At the r2SCAN meta-GGA level, YAgHg2F8 (I-4m2) shows a conventional cell volume (Z = 2) of 340.6 Å³.
According to r2SCAN meta-GGA, Cd3SnSe2Te2 (C2/m) has a conventional cell volume (16 atoms) of 426.2 Å³.